{"formula": "Tl3V5O14", "sg": "P31m", "xc": "DFT-r2SCAN", "phonon contribution to the entropy (T = 50 K) [J/(mol K)]": 110, "phonon contribution to the entropy (T = 100 K) [J/(mol K)]": 231, "phonon contribution to the entropy (T = 200 K) [J/(mol K)]": 427, "phonon contribution to the entropy (T = 298 K) [J/(mol K)]": 581, "phonon contribution to the entropy (T = 600 K) [J/(mol K)]": 904, "phonon contribution to the entropy (T = 1000 K) [J/(mol K)]": 1168}
{"formula": "LaTiIr2Ga", "sg": "I-4m2", "xc": "PBEsol+DMFT", "Sommerfeld parameter γ [mJ/(mol K²)]": 9.335}
{"formula": "TmPd2Si2", "sg": "I4/mmm", "xc": "DFT-r2SCAN", "CV,m at 50 K [J/(mol K)]": 37.5, "CV,m at 100 K [J/(mol K)]": 73.0, "CV,m at 200 K [J/(mol K)]": 103.5, "CV,m at 298 K [J/(mol K)]": 114.0, "CV,m at 600 K [J/(mol K)]": 122.0, "CV,m at 1000 K [J/(mol K)]": 123.5}
{"formula": "PtGeSi", "sg": "P2_1/c", "xc": "DFT-r2SCAN", "convex hull distance ΔE_hull [meV/atom]": 92, "cohesive energy (E_coh) [eV per atom]": 5.11, "DOS at the Fermi level [per eV per atom]": 0.38, "γ_bare [mJ/(mol K²)]": 2.70, "theoretical density [g/cm^3]": 9.28, "formation energy with SOC [eV per atom]": -0.363}
{"formula": "boron phosphide (BP)", "sg": "R-3m", "xc": "DFT-r2SCAN", "CV,m at 50 K [J/(mol K)]": 0.8, "CV,m at 100 K [J/(mol K)]": 5.8, "CV,m at 200 K [J/(mol K)]": 19.0, "CV,m at 298 K [J/(mol K)]": 29.4, "CV,m at 600 K [J/(mol K)]": 42.8, "CV,m at 1000 K [J/(mol K)]": 47.2, "experiment": "BP (cubic, F-43m): heat capacity = 29.6 J/(mol K)"}
{"formula": "ZrNbFe", "sg": "P4/mmm", "case": "1 + 1 superlattice", "xc": "PBEsol+DMFT", "Sommerfeld parameter γ [mJ/(mol K²)]": 10.599}
{"formula": "Ca2PdP", "sg": "P21/m", "xc": "DFT-r2SCAN", "convex hull distance ΔE_hull [meV/atom]": 120, "cohesive energy (E_coh) [eV per atom]": 3.90, "DOS at the Fermi level [per eV per atom]": 0.59, "γ_bare [mJ/(mol K²)]": 5.52, "theoretical density [g/cm^3]": 3.94}
{"formula": "scandium oxybromide (ScOBr)", "sg": "Pmmn", "xc": "r²SCAN+D4, harmonic, at constant volume", "molar heat capacity at constant volume at 298 K (harmonic, r²SCAN) [J/(mol K)]": 62.7}
{"formula": "Nb4AgAu5", "sg": "P4/mmm", "xc": "DFT-r2SCAN", "convex hull distance ΔE_hull [meV/atom]": 37, "cohesive energy (E_coh) [eV per atom]": 4.70, "DOS at the Fermi level [per eV per atom]": 0.62, "γ_bare [mJ/(mol K²)]": 14.7, "theoretical density [g/cm^3]": 13.98, "formation energy with SOC [eV per atom]": -0.158}
{"formula": "SrMg9Ir2", "sg": "I41/amd", "xc": "DFT-r2SCAN", "convex hull distance ΔE_hull [meV/atom]": 32, "cohesive energy (E_coh) [eV per atom]": 2.86, "DOS at the Fermi level [per eV per atom]": 0.41, "γ_bare [mJ/(mol K²)]": 11.6, "theoretical density [g/cm^3]": 4.45, "formation energy with SOC [eV per atom]": -0.227}
{"formula": "SrPdS2O", "sg": "Cmcm", "xc": "PBEsol+DMFT", "Sommerfeld parameter γ [mJ/(mol K²)]": 8.390}
{"formula": "MgFeNi2C", "sg": "P4/mmm", "xc": "PBEsol+DMFT", "Sommerfeld parameter γ [mJ/(mol K²)]": 9.000}
{"formula": "Ag6Au5Sb", "sg": "Immm", "xc": "DFT-r2SCAN", "convex hull distance ΔE_hull [meV/atom]": 39, "cohesive energy (E_coh) [eV per atom]": 3.11, "DOS at the Fermi level [per eV per atom]": 0.26, "γ_bare [mJ/(mol K²)]": 7.3, "theoretical density [g/cm^3]": 13.48, "formation energy with SOC [eV per atom]": -0.028}
{"formula": "BaGa(BO3)F2", "sg": "P6_3/m", "xc": "DFT-r2SCAN", "phonon contribution to the entropy (T = 50 K) [J/(mol K)]": 14.4, "phonon contribution to the entropy (T = 100 K) [J/(mol K)]": 49.6, "phonon contribution to the entropy (T = 200 K) [J/(mol K)]": 115.2, "phonon contribution to the entropy (T = 298 K) [J/(mol K)]": 167.2, "phonon contribution to the entropy (T = 600 K) [J/(mol K)]": 280.8, "phonon contribution to the entropy (T = 1000 K) [J/(mol K)]": 375.2}
{"formula": "Sr2RuGa", "sg": "R3m", "case": "+1.5% biaxial strain in the (0001) plane", "xc": "PBEsol+DMFT", "Sommerfeld parameter γ [mJ/(mol K²)]": 10.664}
{"formula": "ordered LaSe0.75S0.25", "sg": "Pm-3m", "xc": "r²SCAN+rVV10", "convex hull distance ΔE_hull [meV/atom]": 16, "cohesive energy (E_coh) [eV per atom]": 5.82, "DOS at the Fermi level [per eV per atom]": 0.61, "γ_bare [mJ/(mol K²)]": 2.86, "theoretical density [g/cm^3]": 6.24}